Simulation summary

compound; space group; case; theory; remark; magnetic moment per atom [Bohr magnetons per atom]
F6 Rb3 Sm1; No. 14; -; r²SCAN+rVV10; 4f moments left out; 0.00
KSmO2; R-3m; +0.75% uniaxial strain along [11-20]; HSE06; -; 1.25
AgZn2(PO4)2; P21/c; -; r²SCAN; -; 0.00
Ge1 O6 V2; No. 2; -; r²SCAN; -; 0.22